Computed values

PET-MAD-S 1.6 (machine-learned potential) gives tetragonal BeAg2SnSe4 (I-4) a cell volume per atom of 24.5 Å3/atom.

r²SCAN gives trigonal Zr3IrZn2 (P-3m1) a DOS at the Fermi level (SOC included) of 0.62 per eV per atom and an E_coh (SOC) of 4.83 eV per atom.

r²SCAN gives alpha-diplatinum silicide (-1.2% biaxial strain in the (100) plane) a min. optical phonon freq. at Γ (imag. as negative) of 144.7 cm⁻¹.

r2SCAN+rVV10 predicts that triclinic C12H13N3S (P-1) has a cell volume per atom of 9.4 Å3/atom.

Measurements on unstrained MgSiO3 (phase not stated) find a refractive index of 1.65 (at 589 nm). r²SCAN predicts that post-perovskite magnesium metasilicate (-3% biaxial strain in the (001) plane) has a power reflection coefficient at 589 nm of 7.429 %, a refractive index at 589 nm of 1.749, an absorption index k at 589 nm of 0.000, a refractive index at 193 nm of 1.915 and an absorption index k at 193 nm of 0.001.

HSE06 gives the (110) surface of CaRhN (P4/mmm) (5.0 Å film) a work function Φ of 3.46 eV.

r2SCAN+U gives triclinic Ni2Mn3Fe(PO4)6 (P1) a shear modulus of elasticity of 41.8 GPa, a Young's modulus of 115 GPa, a Poisson ratio of 0.37, a ρ_calc of 3.61 g/cc, an incompressibility K of 149 GPa and a universal elastic anisotropy index of 4.3.

r2SCAN+rVV10 gives trigonal Li7CaBi (P3m1) a cell volume per atom of 22.1 Å3/atom.

HSEsol predicts that tetragonal In4N2PAs (I-4) (+3% biaxial strain in the (001) plane) has a calculated lowest direct band-gap energy E_dir of 0.220 eV, a total energy per atom referenced to zero strain of 12.39 meV/atom and a mean in-plane stress (negative in compression) of 3.148 GPa.

AMSET (on r2SCAN's bands) gives monoclinic Sr2Ca(BO3)2 (C2/c) (wavelength: 213, thickness: 1000, diameter: 30, bias: 2, gap: HSE06, bands: semilocal) an electron mobility in the photodiode of 29.4 cm² V⁻¹ s⁻¹ and a mobility μ_p of holes in the photodiode material of 2.5 cm² V⁻¹ s⁻¹.

HSE06 predicts that tetragonal K2NaNbSe4 (I-42m) has a calculated E_g of 2.29 eV.

r²SCAN gives cubic Mn2VGa (Fm-3m) an E_f of -0.31 eV per atom.

r²SCAN gives SrMgB12 (P4/mmm) a ΔE_hull of 65 meV/atom, a cohesive energy of the solid of 5.84 eV per atom and a ρ_calc of 2.82 g/cc.

r2SCAN+rVV10 predicts that monoclinic CaSnI4 (P2/m) has a m_e* of 0.55 m_e.

r²SCAN gives monoclinic C4N5S3 (P21/c) an ε_∞ (r2SCAN) of 6.52.

HSE06 gives VWRhAg (Pmmm) a cell volume per atom of 14.6 Å3/atom.